First-principles data

| Compound | Symmetry | Functional | Remark | Bulk over shear modulus | Longitudinal sound speed [km/s] | Transverse sound speed [km/s] | Mean sound speed [km/s] | Debye temperature [K] | Minimum lattice thermal conductivity [W/(m K)] |
|---|---|---|---|---|---|---|---|---|---|
| Zr2IrGa3 | P63/mmc | r2SCAN | metallic, and in good metals electrons carry most of the heat | 1.84 | 5.25 | 2.95 | 3.28 | 382 | 0.95 |
| Sc2Rh3Pt3 | Pmmm | r2SCAN | metallic, and in good metals electrons carry most of the heat | 1.95 | 5.18 | 2.86 | 3.18 | 382 | 0.99 |
| Zr7O8N4 | P1 | r2SCAN | - | 2.43 | 7.54 | 3.89 | 4.35 | 562 | 1.6 |
| Sc4Pt2ZnGa | R-3m | r2SCAN | metallic, and in good metals electrons carry most of the heat | 2.40 | 4.73 | 2.45 | 2.74 | 311 | 0.78 |
| Ni12ZnSb3 | P4/mmm | r2SCAN | metallic, and in good metals electrons carry most of the heat | 2.40 | 5.50 | 2.85 | 3.19 | 413 | 1.2 |
| Ti8C3As2N3 | P-3m1 | r2SCAN | metallic, and in good metals electrons carry most of the heat | 1.60 | 8.58 | 5.01 | 5.56 | 736 | 2.0 |
| Sr5Mg4Ag | P4/mmm | r2SCAN | metallic, and in good metals electrons carry most of the heat | 1.88 | 3.52 | 1.97 | 2.19 | 199 | 0.39 |
| AgV2Te4 | I41/amd | r²SCAN+rVV10 | metallic, and in good metals electrons carry most of the heat | 5.41 | 3.37 | 1.30 | 1.47 | 146 | 0.37 |
| Ti3GaO | Cmcm | r2SCAN | metallic, and in good metals electrons carry most of the heat | 2.06 | 6.95 | 3.78 | 4.21 | 528 | 1.4 |
| Mg2Pd2Bi | P4/mbm | r2SCAN | metallic, and in good metals electrons carry most of the heat | 2.90 | 3.88 | 1.88 | 2.12 | 237 | 0.60 |
| Ca5Ge2As6 | Pbam | r2SCAN | - | 1.83 | 4.55 | 2.56 | 2.85 | 293 | 0.64 |
| Ba5In4Te4S7 | Imm2 | r²SCAN+rVV10 | - | 2.14 | 3.47 | 1.86 | 2.08 | 196 | 0.40 |
| Ni2Pd3Pt | C2/m | r2SCAN | metallic, and in good metals electrons carry most of the heat | 2.72 | 4.71 | 2.34 | 2.63 | 326 | 0.91 |
| Cs2MoCl6 | Fm-3m | r²SCAN+U+rVV10 | - | 2.73 | 2.58 | 1.28 | 1.44 | 139 | 0.30 |
| Zr4VZn3 | P4/mmm | r2SCAN | metallic, and in good metals electrons carry most of the heat | 2.29 | 5.10 | 2.68 | 3.00 | 337 | 0.83 |
| LaY3Cr4O12 | Pm | r²SCAN+U | - | 1.96 | 7.51 | 4.14 | 4.62 | 614 | 1.8 |